According to r²SCAN, MnRhPt2 (space group Cmmm) has an energy above the convex hull of 12 meV atom⁻¹, a cohesive energy of 5.45 eV per atom, a total density of states (TDOS) at E<sub>F</sub> of 0.68 per eV per atom, a band value of the electronic specific heat coefficient of 6.40 mJ/(mol K²), a crystallographic density D<sub>x</sub> of 15.61 g/cm³ and a heat of formation with spin-orbit effects included of -0.425 eV per atom.
At the PBEsol+DMFT level, Ti2S (space group P-3m1) shows a γ<sub>el</sub> of 3.675 mJ/(mol K²).
At the r²SCAN level, ScHfTa<sub>2</sub>C<sub>4</sub> (scandium hafnium tantalum carbide) (space group P2/m) shows an energy above the convex hull of 0.0 meV atom⁻¹, a cohesive energy of 8.00 eV per atom, a total density of states (TDOS) at E<sub>F</sub> of 0.19 per eV per atom, a band value of the electronic specific heat coefficient of 3.52 mJ/(mol K²), a crystallographic density D<sub>x</sub> of 11.25 g/cm³ and a heat of formation with spin-orbit effects included of -0.901 eV per atom.
According to PBEsol+DMFT, Ti (space group Pm-3n) has a γ<sub>el</sub> of 11.90 mJ/(mol K²). When Ti (P63/mmc) is measured, the Sommerfeld coefficient is 3.35 mJ/(mol K²) (normal state, low-temperature heat capacity).
At the r²SCAN level, Hf<sub>4</sub>AuC<sub>3</sub> (hafnium gold carbide) (space group P6<sub>3</sub>/mmc) shows an energy above the convex hull of 9 meV atom⁻¹, a cohesive energy of 7.42 eV per atom, a total density of states (TDOS) at E<sub>F</sub> of 0.46 per eV per atom, a band value of the electronic specific heat coefficient of 8.64 mJ/(mol K²), a crystallographic density D<sub>x</sub> of 13.6 g/cm³ and a heat of formation with spin-orbit effects included of -0.965 eV per atom.
According to r²SCAN+rVV10, intermetallic Mg<sub>2</sub>RhBi<sub>5</sub> (space group Cmcm) has an energy above the convex hull of 104 meV atom⁻¹, a cohesive energy of 2.89 eV per atom, a total density of states (TDOS) at E<sub>F</sub> of 0.42 per eV per atom, a band value of the electronic specific heat coefficient of 7.92 mJ/(mol K²), a crystallographic density D<sub>x</sub> of 9.06 g/cm³ and a heat of formation with spin-orbit effects included of -0.092 eV per atom.
At the r²SCAN level, Hf3Mn2Pd (space group P4/mmm) shows an energy above the convex hull of 90 meV atom⁻¹, a cohesive energy of 5.20 eV per atom, a total density of states (TDOS) at E<sub>F</sub> of 0.29 per eV per atom, a band value of the electronic specific heat coefficient of 4.14 mJ/(mol K²), a crystallographic density D<sub>x</sub> of 12.73 g/cm³ and a heat of formation with spin-orbit effects included of -0.271 eV per atom.
According to a learned potential, harmonic, at constant volume, without any electrons' part, on a structure that the potential relaxed and DFT didn't, SrLaNiNbO<sub>6</sub> (space group P2<sub>1</sub>/m) has a harmonic phonon heat capacity at 298 K calculated with a machine-learned potential of 199 J/(mol K).